{"compound": "Cu2O3 (copper(III) oxide)", "space_group": "R-3c", "method": "r²SCAN+U+rVV10", "formation energy [eV/atom]": -0.5}
{"compound": "MgP2O6 (magnesium metaphosphate)", "space_group": "C2/c", "system": "vacant oxygen site, site 8f at 0.03 0.38 0.4", "method": "HSE06", "remark": "further charges may be stable", "transition level above valence band (+2/+1) [eV]": 1.46, "transition level below conduction band (+2/+1) [eV]": 6.28, "transition level above valence band (+1/0) [eV]": 1.93, "transition level below conduction band (+1/0) [eV]": 5.81}
{"compound": "SrScRuO6", "space_group": "P312", "method": "r2SCAN", "volume [Å³/atom]": 14}
{"compound": "M23C6-type Mo2Cr21C6", "method": "r2SCAN", "density [g/cm³]": 7.33}
{"compound": "C10H8Br2CdI2N2", "space_group": "P2_1/c", "method": "r²SCAN+rVV10", "volume [Å³/atom]": 15}
{"compound": "VNi", "system": "slab cut parallel to the (110) plane, about 9 Å thick ({100} on the underlying cubic axes), with Co for the outermost Ni", "method": "r2SCAN", "work function [eV]": 4.5}
{"compound": "Cu2HgZrS2Te2", "space_group": "C2", "method": "PET-OMat-S (machine-learned potential)", "volume [Å³/atom]": 26}
{"compound": "Sc3CoIn2", "space_group": "P4/mmm", "method": "r2SCAN", "elastic constant (C11) [GPa]": 124, "elastic constant (C12) [GPa]": 52.8, "elastic constant (C13) [GPa]": 66.7, "elastic constant (C33) [GPa]": 104, "elastic constant (C44) [GPa]": 68.8, "elastic constant (C66) [GPa]": 59.9}
{"compound": "MgAg2GeSe4", "space_group": "Ama2", "method": "BLYP", "remark": "doubtful: the gap is so narrow that the bands may be crossed or inverted", "computed band gap [eV]": 0.1}
{"compound": "Sr3Ca4Ag", "space_group": "P4/mmm", "method": "r2SCAN", "cohesive energy [eV/atom]": 2.12, "density [g/cm³]": 2.58}
{"compound": "C22H20N6O10Zn", "space_group": "P-1", "method": "r²SCAN+rVV10", "electrons per atom (filled shells, N 2p)": 3.6, "band centre from the valence band top (filled shells, N 2p) [eV]": -5.01, "electrons per atom (filled shells, H 1s)": 0.6, "band centre from the valence band top (filled shells, H 1s) [eV]": -6.74}
{"compound": "La2Y3Pt4", "space_group": "P2_1/c", "method": "r2SCAN", "field gradient Vzz (La) [×10²¹ V/m²]": 7.12, "quadrupole coupling size (La) [MHz]": 35.4, "highest NQR line (La) [MHz]": 7.58}
{"compound": "CaLaIr", "space_group": "Pnma", "system": "strontium on the calcium site, 1 in 8", "method": "r2SCAN", "density of states within about 0.4 eV of the Fermi level [states/eV per atom]": 0.584}
{"compound": "C6H6N4O3Pb", "space_group": "P-1", "system": "n-type carriers", "method": "r²SCAN + SOC", "remark": "The electrons are so heavy that they may hop rather than move in bands, which the calculation assumes", "highest power factor over relaxation time (300 K) [×10¹⁰ W/(m K² s)]": 6.3, "highest power factor over relaxation time (600 K) [×10¹⁰ W/(m K² s)]": 6.0, "highest power factor over relaxation time (900 K) [×10¹⁰ W/(m K² s)]": 4.9}
{"compound": "NbMo4", "space_group": "I4/m", "system": "(110) surface, 15.0 Å film", "method": "HSE06", "work function [eV]": 3.8}
{"compound": "Co2Si (dicobalt silicide)", "space_group": "Pnma", "method": "r2SCAN", "magnetisation [T]": 0.57, "size of the spin polarisation at Fermi level [%]": 29, "lead of parallel spins over the best other order [meV per magnetic atom]": 16}